Calculated properties

Pt7Cu in Fm-3m was studied in r2SCAN, where its critical temperature for superconductivity with Coulomb parameter μ* = 0.10 equals 1.0 K and its critical temperature for superconductivity with Coulomb parameter μ* = 0.16 equals 0.24 K. Rh3CuB2 in C2/m was studied in r2SCAN, where its hyperbolic window width equals 0.00 eV and its avg. Im ε_inter for λ from 800 to 2500 nm equals 37. Within r2SCAN, Cs2Cu2P6O18·8H2O in P-1 is found to have an elastic tensor component C24 of -0.3 GPa, an elastic tensor component C25 of -1.7 GPa, an elastic tensor component C26 of -5.4 GPa, an elastic tensor component C34 of -3.2 GPa, an elastic tensor component C35 of 0.0 GPa and an elastic tensor component C36 of -4.2 GPa. WRh8 in I4/mmm, tetragonal was studied in r2SCAN, where its Vzz(W) equals -2.09 ×10²¹ V/m² and its electric field gradient asymmetry η at the tungsten nucleus equals 0.00. Within r2SCAN+rVV10, (HfO2)0.691(SiO2)0.144(BaO)0.134(Al2O3)0.031 glass (remark: a learned potential made the glass) is found to have a mass density ρm of 7.40 g/cm3. The neutral zinc vacancy (V_Zn) (next to 8 Sc and 6 Zn) in Sc4Zn3Si in R-3m, rhombohedral (32-atom cell, from the pure elements) was studied in TM (remark: doubtful: it includes the strain energy of another functional's geometry), where its E_f equals 2.15 eV. Within r2SCAN, HfCu6Si2 in P4/mmm, tetragonal is found to have a N(EF) with SOC of 0.33 per eV per atom and a cohesive energy per atom with spin-orbit coupling (SOC) of 4.51 eV per atom. Fe4O3F5 in P-1, triclinic was studied in r2SCAN+U, where its average Fe Bader charge equals 1.89 e, its average O Bader charge equals -1.21 e and its average F Bader charge equals -0.79 e. Within r2SCAN, Li2YScCO2 in R3m is found to have a net magnetic moment μ of 0.00 Bohr magnetons per atom. Within r2SCAN+rVV10 shifted to the HSE06 gap, CdBrCl2 in P-1, triclinic is found to have a theoretical onset–gap separation (E_onset − E_gap) of 1.16 eV, a photon energy hν at the 10 per micron onset of direct absorption of 6.32 eV, an α_direct at λ = 589 nm of 0.00 per μm and an ideal solar cell efficiency η (thickness L = 0.5 μm, direct absorption) of 3.7 %. CdMn2TiO6 in R3, rhombohedral (on the lattice of CdMn2SnO6) was studied in LAK, where its net magnetic moment μ equals 0.80 Bohr magnetons per atom. La8CoSn2 in C2/m was studied in r2SCAN, where its N(EF) with SOC equals 0.80 per eV per atom. Within r2SCAN, SiPN3 in Cc, monoclinic is found to have an elastic tensor component C44 of 75.6 GPa, an elastic tensor component C55 of 151 GPa, an elastic tensor component C66 of 89.0 GPa, an elastic tensor component C15 of -2.8 GPa, an elastic tensor component C25 of -2.6 GPa and an elastic tensor component C35 of 1.0 GPa. Within SevenNet-0 (machine-learned potential), TaRhCoPt in Pmmm, orthorhombic (remark: without LO-TO splitting) is found to have a highest Γ-point phonon frequency of 201 cm⁻¹. Ag2SnSe2 in C2/c, monoclinic was studied in r2SCAN+rVV10, where its ΔHf equals -0.12 eV per atom. Within r2SCAN, MnRhPdIn in I-4m2, tetragonal is found to have a Vzz(Pd) of 4.23 ×10²¹ V/m², an electric field gradient asymmetry η at the palladium nucleus of 0.00, a magnitude of CQ(Pd) of 67.6 MHz, a highest Pd NQR frequency of 20.3 MHz, a Vzz(In) of -1.78 ×10²¹ V/m² and an electric field gradient asymmetry η at the indium nucleus of 0.00.